DFT results

cubic Ru₈FePt₇Bi₈ (space group Fm3̄m) | DFT (PBE) | cell volume V: 1873 Å³ | number of formula units Z: 4 | volume per atom: 19.51 Å³
trigonal Ac₂GeBr₂ (space group P3̄m1) | r2SCAN+rVV10 | volume of the unit cell (Z = 1): 180.6 Å³
orthorhombic NbCoB (space group Pmma) | r2SCAN meta-GGA | unit cell volume (18 atoms): 199.1 Å³
tetragonal VTaNbC₃ (space group I4mm) | MACE-MPA-0 (machine-learned potential) | volume of the unit cell (12 atoms): 128.3 Å³
KCaCO3F (space group P-6m2) | WC | unit cell volume: 98.96 Å³ | number of formula units Z: 1
orthorhombic W₂CoB₂ (space group Immm) | DFT (PBEsol) | unit cell volume (Z = 2): 101.0 Å³
LiTlZnSe2 (space group C2/m) | HSE06 hybrid DFT | unit cell volume: 492.3 Å³ | number of formula units Z: 4 | volume per atom: 24.61 Å³
monoclinic CsKWO₂F₄ (space group Cm) | optB88-vdW | unit cell volume (Z = 2): 314.7 Å³ | volume per atom: 17.48 Å³
rhombohedral Pr₃BiTe₃ (space group R3c) | DFT (PBE) | volume of the unit cell (hexagonal axes, 42 atoms): 1349 Å³
trigonal Ti₃VAl₂N₂ (space group P3m1) | DFT (PBEsol) | volume of the conventional unit cell (8 atoms): 99.84 Å³
beta-Ta₂H | vdW-DF-cx | unit cell volume (6 atoms): 76.52 Å³ | volume per atom: 12.75 Å³
FeB-type TiSi (space group Pnma) | r2SCAN meta-GGA | volume of the conventional unit cell: 117.9 Å³ | number of atoms in the cell: 8
Ta2W2Ir (space group I4/mmm) | DFT (PBEsol) | cell volume V: 161.5 Å³ | number of atoms in the cell: 10
CoNiSi2 (space group P21) | PET-OMat-S (machine-learned potential) | volume of the unit cell: 88.68 Å³ | number of formula units Z: 2
triclinic Cu₂ZnSnTe₃Se (space group P1) | HSE06 hybrid DFT | unit-cell volume (8 atoms): 220.5 Å³
GaAlO3 (space group R3m) | PBE+D3(BJ) | unit-cell volume (hexagonal axes): 155.7 Å³ | number of atoms in the cell: 15
orthorhombic Ga₃Al₃P₄As₂ (space group Pmm2) | DFT (PBE) | unit-cell volume (Z = 1): 261.0 Å³ | volume per atom: 21.75 Å³
wurtzite AlP | r2SCAN+rVV10 | unit cell volume: 81.82 Å³ | number of formula units Z: 2
tetragonal VNi₇Ge₂ (space group I4/mmm) | r2SCAN meta-GGA | unit cell volume (Z = 2): 245.3 Å³
rhombohedral LaLuP₂ (space group R3̄m) | rMS-RPBEl | conventional cell volume (hexagonal axes, Z = 3): 291.8 Å³
trigonal V₂MoS₂Se₄ (space group P3m1) | DFT-LDA (remark: doubtful) | cell volume V: 167.2 Å³ | number of formula units Z: 1
hcp Sc (space group P6₃/mmc) | DFT-LDA | unit cell volume (2 atoms): 45.00 Å³
Ta3Nb5AlGaGe2 (space group P1) | HSE06 hybrid DFT | cell volume V: 202.3 Å³ | number of formula units Z: 1
hexagonal SnWS₂Se₂ (space group P6̄m2) | PBE+D3(BJ) | conventional cell volume (6 atoms): 124.5 Å³
monoclinic NbAl (space group P2₁/m) | DFT (PBEsol) | unit cell volume (4 atoms): 65.79 Å³ | volume per atom: 16.45 Å³
orthorhombic NiCuAg₅Zn (space group Pmmm) | r2SCAN meta-GGA | volume of the unit cell: 122.1 Å³ | number of formula units Z: 1
tetragonal Hf₂MoPt (space group P4/mmm) | DFT (PBEsol) | volume of the conventional unit cell (Z = 1): 70.52 Å³
cubic BeSc₂S₄ (space group Fd3̄m) | r2SCAN meta-GGA | unit cell volume (Z = 8): 1063 Å³
triclinic Cu₂ZnGeTe₃Se (space group P1) | DFT (PBEsol) | unit cell volume (8 atoms): 201.6 Å³
monoclinic YScGa₆Al₄N₁₂ (space group C2) | r2SCAN meta-GGA | unit cell volume (Z = 2): 567.2 Å³
tetragonal Sr₂Mg₄AgAu₃ (space group P4̄m2) | r2SCAN meta-GGA | cell volume V (Z = 1): 240.6 Å³ | volume per atom: 24.06 Å³
cubic LiSrP (space group F4̄3m) | r2SCAN meta-GGA | cell volume V: 316.7 Å³ | number of atoms in the cell: 12